According to LDA, HfPd9Sn2 in P4/mmm has a unit-cell volume of 183.0 Å³, a number of atoms in the cell of 12 and a volume per atom of 15.25 Å³.
At the PET-OMat-S+D3(BJ) (machine-learned potential) level, Mg6SeSTe4 in Cm shows a unit cell volume (Z = 2) of 711.9 Å³.
At the PET-OMat-S (machine-learned potential) level, Na2PbGeS4 in I-42m shows a conventional cell volume of 399.3 Å³, a number of atoms in the cell of 16 and a volume per atom of 24.95 Å³.
According to PBE, Na2Ta2P3Cl3 in Amm2 has a volume of the conventional unit cell of 416.5 Å³, a number of formula units Z of 2 and a volume per atom of 20.82 Å³.
According to PBE, SiC in P3m1 has a conventional cell volume (Z = 3) of 65.83 Å³ and a volume per atom of 10.97 Å³.
At the r2SCAN level, Fe2Co3 in I4/mmm shows a volume of the conventional unit cell of 113.0 Å³ and a number of atoms in the cell of 10.
At the PBEsol level, Ta2GaC in R-3m shows a volume of the conventional unit cell (hexagonal axes) of 170.0 Å³ and a number of formula units Z of 3.
At the PBE level, PdNi6 in R-3 shows a cell volume (hexagonal axes, Z = 3) of 243.3 Å³.
At the SevenNet-0 (machine-learned potential) level, Ga3Al2BN6 in Cm shows a volume of the conventional unit cell of 247.0 Å³ and a number of atoms in the cell of 24.
According to r2SCAN, WCo4Al5 in P4/mmm has a volume of the unit cell (Z = 1) of 120.9 Å³.
According to PET-OMat-S (machine-learned potential), BaPtZn in P6_3/mmc has a unit cell volume of 161.5 Å³, a number of atoms in the cell of 6 and a volume per atom of 26.92 Å³.
According to r2SCAN, Eu2Ta5O9 in P4/mmm has a unit cell volume (16 atoms) of 205.3 Å³ and a volume per atom of 12.83 Å³.